Computed values

Task: estimate the HSE06 result for a Mg dopant on a Hf site complexed with an Al dopant on a Hf site in monoclinic HfO₂ (remark: shallow levels aren't counted).
Answer: lowest stable net charge -3 e

Task: estimate the HSE06 result for the O vacancy complexed with the Hf vacancy in hafnium zirconium oxide (HfZrO₄) [Pc, #7] (an ordered alloy) (remark: v_Hf–v_O(-6) may not be converged; shallow levels aren't counted).
Answer: lowest stable net charge -6 e

Q: What does HSE06 give for a N dopant on an O site complexed with a Mg dopant on a Sc site in cubic Sc₂O₃ [Ia-3, #206] (remark: shallow levels aren't counted)?
A: The lowest stable net charge is -2 e.

Task: estimate the HSE06 result for the In vacancy in bixbyite In₂O₃ [Ia-3, #206] (remark: shallow levels aren't counted).
Answer: lowest stable net charge -3 e